Calculated properties

According to r2SCAN+rVV10, CuBi3 in Pnma has a net moment of 0.00 μB/formula unit.

At the DFT (r2SCAN) level, K2VO(SeO4)2 in #9 shows a magnetic moment of 0.00 μB per formula unit.

According to r2SCAN+rVV10, GaB2N2 in #164 has a total spin moment per formula unit of 0.00 μB.

At the DFT (r2SCAN) level, Sr3Co(CN)3 in #176 shows a net magnetic moment of 0.00 μB per formula unit.